At the HSE06 level, a substitutional Li impurity at the Sr site in α-strontium metasilicate (site 8f at 0.09 0.24 0.5) (remark: further charges may be stable) shows a transition level above valence band (0/-1) of 0.90 eV and a transition level below conduction band (0/-1) of 5.52 eV.

According to rSCAN, PbNbNO<sub>2</sub> (space group P4/mmm) (remark: doubtful: the gap is so narrow that the bands may be inverted) has a hole mass (harmonic mean over directions) of 0.337 m_e.

According to r2SCAN and r2SCAN+rVV10, InGeAsS (space group P3m1) has a refractive indices for light polarised (across c) of 3.133 and a refractive indices for light polarised (along c) of 2.790.

According to r²SCAN, Cu<sub>3</sub>Al(001) (space group Pmmn) (outermost layer CuAl, subsurface 2 Cu) has a work function of 4.48 eV.

At the r2SCAN with HSE06 band edges level, N on O's site in AgZnPO4 (space group P21) (site 2a at 0.23 0.17 0.68) (remark: further charges may be stable) shows a transition level above valence band (0/-1) of 2.25 eV and a transition level below conduction band (0/-1) of 1.64 eV.

At the r²SCAN level, the Cu–S complex (Cu<sub>Zn</sub>–S<sub>O</sub>) in wurtzite zinc oxide (space group P6<sub>3</sub>mc) (remark: Cu_Zn–S_O can rearrange into a lower defect) shows a transition level above valence band (+2/+1) of -1.05 eV and a transition level above valence band (+1/0) of 0.15 eV.

At the PBEsol + SOC level, Hf<sub>4</sub>BiAsP<sub>2</sub> (space group P-6m2) shows a superconducting temperature at other mu star (0.10) of 0.00 K and a superconducting temperature at other mu star (0.16) of 0.00 K.

According to r²SCAN, interfacial Ga_Si in the rough model of SiO<sub>2</sub> on Si(001) (0.42×10¹⁴ per cm²) (remark: an idealized interface; this method failed its lab check) has a segregation energy (from the interior of Si) of -0.12 eV.